crystal  space group  case  theory  remark  result
BaGeTeO₆  P6̄c2  electrons in the conduction band  r²SCAN + SOC  -  S (900 K, doping 1e+18 cm⁻³) -556 μV K⁻¹; S (900 K, doping 1e+19 cm⁻³) -359 μV K⁻¹; S (900 K, doping 1e+20 cm⁻³) -175 μV K⁻¹
LaPdSbO6  P-31c  holes  r²SCAN + SOC  The holes are so heavy that they may hop rather than move in bands, which the calculation assumes  S (900 K, doping 1e+18 cm⁻³) 866 μV K⁻¹; S (900 K, doping 1e+19 cm⁻³) 667 μV K⁻¹; S (900 K, doping 1e+20 cm⁻³) 469 μV K⁻¹; S (900 K, doping 1e+21 cm⁻³) 270 μV K⁻¹
half-Heusler LuNiBi  -  hole transport  r²SCAN + SOC  The undoped crystal's own electrons and holes change the coefficient by 10 μV/K or more up to 10¹⁹ per cm³ at 300 K, up to 10²⁰ at 600 K and up to 10²⁰ at 900 K, and the second set's often at heavier doping and lower temperature too. Those values, of which some even have their sign reversed, hang on the gap, and on giving electrons and holes the same relaxation time. HSE06 gives these bands a gap of 0.09 eV  S (900 K, doping 1e+18 cm⁻³) -16 μV K⁻¹; S (900 K, doping 1e+19 cm⁻³) -1 μV K⁻¹; S (900 K, doping 1e+20 cm⁻³) 106 μV K⁻¹; S (900 K, doping 1e+21 cm⁻³) 72 μV K⁻¹
Ba₄PdO₆ (barium palladium oxide)  R3̄c  electrons in the conduction band  HSE06 + SOC  -  S (900 K, doping 1e+18 cm⁻³) -812 μV K⁻¹; S (900 K, doping 1e+19 cm⁻³) -614 μV K⁻¹; S (900 K, doping 1e+20 cm⁻³) -415 μV K⁻¹; S (900 K, doping 1e+21 cm⁻³) -213 μV K⁻¹
strontium titanate  Imma  electrons in the conduction band  HSE06 + SOC  -  S (900 K, doping 1e+18 cm⁻³) -751 μV K⁻¹; S (900 K, doping 1e+19 cm⁻³) -553 μV K⁻¹; S (900 K, doping 1e+20 cm⁻³) -356 μV K⁻¹; S (900 K, doping 1e+21 cm⁻³) -169 μV K⁻¹
tetragonal potassium hexachlorostannate  P4/mnc  electrons in the conduction band  HSE06 + SOC  -  S (900 K, doping 1e+18 cm⁻³) -568 μV K⁻¹; S (900 K, doping 1e+19 cm⁻³) -371 μV K⁻¹; S (900 K, doping 1e+20 cm⁻³) -185 μV K⁻¹
Na₂MgB₄N₄H₂₀  I4₁/a  hole transport  r²SCAN + SOC  The holes are so heavy that they may hop rather than move in bands, which the calculation assumes  S (900 K, doping 1e+18 cm⁻³) 837 μV K⁻¹; S (900 K, doping 1e+19 cm⁻³) 639 μV K⁻¹; S (900 K, doping 1e+20 cm⁻³) 440 μV K⁻¹; S (900 K, doping 1e+21 cm⁻³) 240 μV K⁻¹
chalcopyrite zinc tin arsenide  I4̄2d  electrons in the conduction band  r²SCAN + SOC  The undoped crystal's own electrons and holes change the coefficient by 10 μV/K or more up to 10¹⁸ per cm³ at 900 K, and the second set's often at heavier doping and lower temperature too. Those values hang on the gap, and on giving electrons and holes the same relaxation time. r2SCAN usually makes a gap too narrow. HSE06 gives these bands a gap of 0.71 eV  S (900 K, doping 1e+18 cm⁻³) -160 μV K⁻¹; S (900 K, doping 1e+19 cm⁻³) -148 μV K⁻¹
LaYZr2O7  Imma  electrons  r²SCAN + SOC  -  S (900 K, doping 1e+18 cm⁻³) -621 μV K⁻¹; S (900 K, doping 1e+19 cm⁻³) -423 μV K⁻¹; S (900 K, doping 1e+20 cm⁻³) -232 μV K⁻¹; S (900 K, doping 1e+21 cm⁻³) -71 μV K⁻¹
zinc selenide  R3m  electrons in the conduction band  HSE06 + SOC  -  S (900 K, doping 1e+18 cm⁻³) -385 μV K⁻¹; S (900 K, doping 1e+19 cm⁻³) -198 μV K⁻¹; S (900 K, doping 1e+20 cm⁻³) -67 μV K⁻¹
Ba₃Si₂P₄  C2/c  hole transport  HSE06 + SOC  -  S (900 K, doping 1e+18 cm⁻³) 677 μV K⁻¹; S (900 K, doping 1e+19 cm⁻³) 502 μV K⁻¹; S (900 K, doping 1e+20 cm⁻³) 305 μV K⁻¹; S (900 K, doping 1e+21 cm⁻³) 117 μV K⁻¹
gallium monoxide  P4₁2₁2  hole transport  r²SCAN + SOC  The holes are so heavy that they may hop rather than move in bands, which the calculation assumes  S (900 K, doping 1e+18 cm⁻³) 864 μV K⁻¹; S (900 K, doping 1e+19 cm⁻³) 666 μV K⁻¹; S (900 K, doping 1e+20 cm⁻³) 467 μV K⁻¹; S (900 K, doping 1e+21 cm⁻³) 265 μV K⁻¹
TiP₂O₆F₂  P3̄m1  hole transport  r²SCAN + SOC  -  S (900 K, doping 1e+18 cm⁻³) 740 μV K⁻¹; S (900 K, doping 1e+19 cm⁻³) 542 μV K⁻¹; S (900 K, doping 1e+20 cm⁻³) 343 μV K⁻¹; S (900 K, doping 1e+21 cm⁻³) 149 μV K⁻¹
CdZn2Se3  Cc  holes  r²SCAN + SOC  -  S (900 K, doping 1e+18 cm⁻³) 674 μV K⁻¹; S (900 K, doping 1e+19 cm⁻³) 477 μV K⁻¹; S (900 K, doping 1e+20 cm⁻³) 285 μV K⁻¹; S (900 K, doping 1e+21 cm⁻³) 127 μV K⁻¹
MgCdZn₂O₄ (magnesium cadmium zinc oxide)  I4̄2m  hole transport  HSE06 + SOC  -  S (900 K, doping 1e+18 cm⁻³) 827 μV K⁻¹; S (900 K, doping 1e+19 cm⁻³) 628 μV K⁻¹; S (900 K, doping 1e+20 cm⁻³) 431 μV K⁻¹; S (900 K, doping 1e+21 cm⁻³) 242 μV K⁻¹
Cu₂CdSiTe₂S₂  C2  hole transport  r²SCAN + SOC  The undoped crystal's own electrons and holes change the coefficient by 10 μV/K or more up to 10¹⁸ per cm³ at 900 K, and the second set's often at heavier doping and lower temperature too. Those values hang on the gap, and on giving electrons and holes the same relaxation time. r2SCAN usually makes a gap too narrow. HSE06 gives these bands a gap of 1.55 eV  S (900 K, doping 1e+18 cm⁻³) 634 μV K⁻¹; S (900 K, doping 1e+19 cm⁻³) 507 μV K⁻¹; S (900 K, doping 1e+20 cm⁻³) 320 μV K⁻¹; S (900 K, doping 1e+21 cm⁻³) 163 μV K⁻¹